Calculated properties

Task: estimate the r2SCAN+rVV10 result for BaSr2Mg3O6 [C2].
Answer: me* 0.42 m_e

Task: estimate the hybrid DFT (HSE06) result for Cu6W4O15 [C2/m].
Answer: E_f -1.5 eV/atom

Task: estimate the hybrid DFT (HSE06) result for Mg2Au8Sn [Immm].
Answer: calculated Eg 0.0 eV

Q: What does HSE06+SOC give for RhSnTe [P2_1/c]?
A: The intrinsic thermopower at 300 K with a scattering rate proportional to the density of states is 481 μV K⁻¹, the intrinsic thermopower at 600 K with a scattering rate proportional to the density of states is 276 μV K⁻¹ and the intrinsic thermopower at 900 K with a scattering rate proportional to the density of states is 173 μV K⁻¹.